Computed values

Sr₂Cu₃O₅ (Cmmm, No. 65)
functional: r2SCAN+DMFT at 600 K, paramagnetic
DMFT-calculated electronic gap of the paramagnet: 0.0 eV

Mg₅Au₆Al (Immm, No. 71)
functional: DFT (r2SCAN)
density of states at the Fermi level: 0.26 per eV per atom

chalcopyrite GaAlAs2 (I-42d)
functional: DFT (r2SCAN)
remark: without LO-TO splitting
highest optical phonon frequency at Γ: 367 cm⁻¹

Ba3P2O2S6 (P-3m1)
functional: r2SCAN+rVV10 shifted to the HSE06 gap
n(E ⊥ c) at 589 nm: 2.18
RI at 589 nm (along c): 2.05

C22H36MnN6O12 (P-1)
functional: r2SCAN+rVV10 shifted to the HSE06 gap
RI (long-wavelength limit): 1.63
optical dielectric constant: 2.67
refractive index n (λ = 589 nm): 1.66
birefringence in the long-wavelength limit: 0.247
optical anisotropy Δn (589 nm): 0.269
Abbe value: 41

V₅Fe₆Ga (Immm, No. 71)
functional: DFT (r2SCAN)
density: 7.22 g/cm^3

Ca₃PClIBr (Pmmm, No. 47)
functional: hybrid DFT (HSE06)
mean atomic volume: 30.0 Å3/atom

Cs2CoS2 (Ibam)
functional: DFT (r2SCAN)
mean Co spin magnetic moment including the spin polarization it induces: 2.79 μB

MgPt3Ga2 (P6/mmm)
functional: DFT (r2SCAN)
interband part of Im ε(ω) at a photon energy of 0.5 eV: 64
interband part of Im ε(ω) at a photon energy of 0.75 eV: 31
interband part of Im ε(ω) at a photon energy of 1 eV: 20
interband part of Im ε(ω) at a photon energy of 1.25 eV: 20
interband part of Im ε(ω) at a photon energy of 1.5 eV: 16
interband part of Im ε(ω) at a photon energy of 2 eV: 11

ScRuSi (P-62m)
functional: DFT (r2SCAN)
shortest Ru–Si bond length: 2.41 Å
shortest Sc–Si bond length: 2.69 Å

InSe (0001) [P-6m2] on a tetragonal Sm₂O₂Te (101) substrate
functional: r2SCAN+rVV10 with HSE06 band edges
remark: 4f levels left out
valence-band edge of InSe above that of Sm₂O₂Te: -1.55 eV
conduction-band edge of InSe above that of Sm₂O₂Te: -2.47 eV

BaZrWO₆ (P312, No. 149)
functional: DFT-PBEsol
θD from elastic constants: 324.1 K

zinc-blende GeSi (F-43m, No. 216), gold substituting for germanium
functional: r2SCAN with HSE06 band edges
remark: further charges may be stable
no. of unpaired electrons for defect charge 0: 1
no. of unpaired electrons for defect charge -1: 0.00
no. of unpaired electrons for defect charge -2: 1

BaSrAuGe₃ (Fmmm, No. 69)
functional: DFT (r2SCAN)
interband part of Im ε(ω) at a photon energy of 3 eV: 12
interband part of Im ε(ω) at a photon energy of 5 eV: 6.5

double perovskite Ba₂DySbO₆, dysprosium monovacancy
functional: r2SCAN with HSE06 band edges
remark: further charges may be stable
zero-phonon transition energy for electron capture by the q = +1 defect: 4.35 eV
Franck-Condon shift dFC for capture of an electron by a center of charge +1: 1.31 eV
avg. phonon energy (e⁻ capture at q = +1): 91 meV
classical electron capture barrier ΔEb (initial charge +1): 1.75 eV
peak photon energy emitted if electron capture by the +1 charge state is radiative: 3.03 eV
photoluminescence linewidth at 300 K for recombination of a conduction-band electron with the defect in charge state +1: 0.84 eV

Er₅Zr₃N₈ (R-3m, No. 166)
functional: DFT (r2SCAN)
G-modulus: 160 GPa
elastic modulus (E): 386 GPa

Ga3AlN4 (P3m1), +1.2% biaxial strain in the (0001) plane
functional: PET-MAD-S 1.6 (machine-learned potential)
mean atomic volume: 11.3 Å3/atom

SrCaNI (R3m, No. 160)
functional: r2SCAN+rVV10
shortest Ca–N bond length: 2.53 Å
shortest Sr–N bond length: 2.61 Å
shortest Ca–I bond length: 3.28 Å

cubic Ge (110) covered by tetragonal BaHfN₂ (001), coincidence cell 2
functional: r2SCAN+rVV10
ideal work of separation: 0.611 J m-2
minimum distance across the interface d_min: 3.61 Å
dipole potential step across the interface: -2.79 eV

amorphous Sn69W16Zn15 oxide
functional: r2SCAN+rVV10
remark: a learned potential made the glass
⟨Z*⟩ of O: -2.02 e
⟨Z*⟩ of Sn: 4.15 e
⟨Z*⟩ of W: 5.37 e
⟨Z*⟩ of Zn: 2.26 e

YRu₂IrC (P4/mmm, No. 123)
functional: DFT (r2SCAN)
CIELAB lightness: 77
CIELAB a*: -2
b*: -3
C* (CIELAB color): 4

In₂Al₄P₃Bi₃ (P3m1, No. 156)
functional: DFT-PBEsol
mean atomic volume: 27.4 Å3/atom

TiAl3 (I4/mmm), Bi substituting for Ti (site 2 of 2), 12.5% Bi
functional: DFT (LDA)
average DOS within approximately ±0.4 eV of the Fermi level: 0.394 states/eV per atom

SrPt₂ZnGa (I-4m2, No. 119)
functional: DFT (r2SCAN)
Ga 4p orbital occupancy per atom: 2.4
occupied Ga 4p band center relative to the Fermi level: -3.60 eV